When KH3F4 in #167 is calculated with r2SCAN, the avg. Bader vol. (K) is 19.3 Å3, the avg. Bader vol. (H) is 0.9 Å3 and the avg. Bader vol. (F) is 17.5 Å3.
When C2H10CeCl3O3 in #2 is calculated with r2SCAN+rVV10, the avg. Bader vol. (Ce) is 18.4 Å3, the avg. Bader vol. (H) is 4.6 Å3, the avg. Bader vol. (C) is 9.1 Å3, the avg. Bader vol. (O) is 15.8 Å3 and the avg. Bader vol. (Cl) is 30.1 Å3.
When BaAu12 in #139 is calculated with r2SCAN, the avg. Bader vol. (Ba) is 23.5 Å3 and the avg. Bader vol. (Au) is 19.4 Å3.
We ran r2SCAN+U on Ba2CaCu2ZnO6 in #123 and found that its avg. Bader vol. (Ba) is 24.3 Å3, its avg. Bader vol. (Ca) is 11.1 Å3, its avg. Bader vol. (Cu) is 10.5 Å3, its avg. Bader vol. (Zn) is 22.5 Å3 and its avg. Bader vol. (O) is 13.9 Å3.
We ran r2SCAN+rVV10 on HgCd5Cl12 in #12 and found that its avg. Bader vol. (Hg) is 19.5 Å3, its avg. Bader vol. (Cd) is 15.8 Å3 and its avg. Bader vol. (Cl) is 28.8 Å3.
When Sr2ScPd3Sb4 in #115 is calculated with r2SCAN, the avg. Bader vol. (Sr) is 20.0 Å3, the avg. Bader vol. (Sc) is 12.7 Å3, the avg. Bader vol. (Pd) is 24.0 Å3 and the avg. Bader vol. (Sb) is 30.1 Å3.
We ran r2SCAN on Y2Ni2Ag in #65 and found that its avg. Bader vol. (Y) is 16.0 Å3, its avg. Bader vol. (Ni) is 18.5 Å3 and its avg. Bader vol. (Ag) is 28.6 Å3.
We ran r2SCAN on Ba2AcSbO6 in #12 and found that its avg. Bader vol. (Ba) is 24.2 Å3, its avg. Bader vol. (Ac) is 20.5 Å3, its avg. Bader vol. (Sb) is 9.0 Å3 and its avg. Bader vol. (O) is 15.0 Å3.
We ran r2SCAN on Cu6AlGe in #25 and found that its avg. Bader vol. (Cu) is 12.6 Å3, its avg. Bader vol. (Al) is 7.5 Å3 and its avg. Bader vol. (Ge) is 14.6 Å3.
When Ba2LaTe3 in #12 is calculated with r2SCAN+rVV10, the avg. Bader vol. (Ba) is 29.4 Å3, the avg. Bader vol. (La) is 25.4 Å3 and the avg. Bader vol. (Te) is 50.5 Å3.
We ran r2SCAN+rVV10 on BaSn2P2 in R-3m and found that its avg. Bader vol. (Ba) is 26.9 Å3, its avg. Bader vol. (Sn) is 25.3 Å3 and its avg. Bader vol. (P) is 29.7 Å3.
When Ba3PS in #11 is calculated with r2SCAN+rVV10, the avg. Bader vol. (Ba) is 35.9 Å3, the avg. Bader vol. (P) is 44.4 Å3 and the avg. Bader vol. (S) is 38.3 Å3.
When Co2Mn3O8 in #31 is calculated with r2SCAN+U, the avg. Bader vol. (Co) is 9.9 Å3, the avg. Bader vol. (Mn) is 6.6 Å3 and the avg. Bader vol. (O) is 11.5 Å3.
When Sr3Ga4 in #63 is calculated with r2SCAN, the avg. Bader vol. (Sr) is 21.9 Å3 and the avg. Bader vol. (Ga) is 31.6 Å3.
We ran r2SCAN+rVV10 on C4H8Br4O2Sn in Pbcn and found that its avg. Bader vol. (Sn) is 13.7 Å3, its avg. Bader vol. (H) is 6.1 Å3, its avg. Bader vol. (C) is 7.3 Å3, its avg. Bader vol. (O) is 11.2 Å3 and its avg. Bader vol. (Br) is 38.6 Å3.
When CuPt-ordered In2AsP in R3m is calculated with r2SCAN+rVV10, the avg. Bader vol. (In) is 22.4 Å3, the avg. Bader vol. (As) is 32.0 Å3 and the avg. Bader vol. (P) is 30.3 Å3.
When Y3CuGa3 in #12 is calculated with r2SCAN, the avg. Bader vol. (Y) is 17.3 Å3, the avg. Bader vol. (Cu) is 19.7 Å3 and the avg. Bader vol. (Ga) is 26.8 Å3.
When C10H10N12NiO2 in P21/c is calculated with r2SCAN+rVV10, the avg. Bader vol. (Ni) is 9.0 Å3, the avg. Bader vol. (C) is 8.8 Å3, the avg. Bader vol. (O) is 17.3 Å3, the avg. Bader vol. (N) is 13.4 Å3 and the avg. Bader vol. (H) is 4.2 Å3.
When Ba2Mg3Bi4 in #64 is calculated with r2SCAN+rVV10, the avg. Bader vol. (Ba) is 28.6 Å3, the avg. Bader vol. (Mg) is 8.7 Å3 and the avg. Bader vol. (Bi) is 49.0 Å3.
When Hf2(AsO4)2(SO4) in #9 is calculated with r2SCAN, the avg. Bader vol. (Hf) is 10.0 Å3, the avg. Bader vol. (As) is 7.6 Å3, the avg. Bader vol. (S) is 3.4 Å3 and the avg. Bader vol. (O) is 17.3 Å3.
When RbMgZnBr5 in #15 is calculated with r2SCAN+rVV10, the avg. Bader vol. (Rb) is 28.1 Å3, the avg. Bader vol. (Mg) is 6.1 Å3, the avg. Bader vol. (Zn) is 13.8 Å3 and the avg. Bader vol. (Br) is 39.2 Å3.
When Mg3In4Sn in #12 is calculated with r2SCAN, the avg. Bader vol. (Mg) is 8.4 Å3, the avg. Bader vol. (In) is 31.2 Å3 and the avg. Bader vol. (Sn) is 40.2 Å3.
We ran r2SCAN+rVV10 on Cs2TlPbBr6 in #14 and found that its avg. Bader vol. (Cs) is 41.1 Å3, its avg. Bader vol. (Tl) is 24.5 Å3, its avg. Bader vol. (Pb) is 23.7 Å3 and its avg. Bader vol. (Br) is 41.7 Å3.
When C22H24N4NiO8 in #2 is calculated with r2SCAN+rVV10, the avg. Bader vol. (N) is 12.2 Å3, the avg. Bader vol. (H) is 4.6 Å3, the avg. Bader vol. (Ni) is 8.9 Å3, the avg. Bader vol. (C) is 10.1 Å3 and the avg. Bader vol. (O) is 17.0 Å3.